DFT results

## TaCl4 in C2/m, #12
r2SCAN+rVV10 results
shear modulus G: 11.2 GPa
Young's modulus: 28.4 GPa
Poisson coefficient: 0.26
crystallographic density Dx: 4.43 g/cc
inverse volume compressibility: 16.7 GPa
elastic anisotropy (universal index): 3.4
expt.: density 4.32 g/cm³ (monoclinic, X-ray density)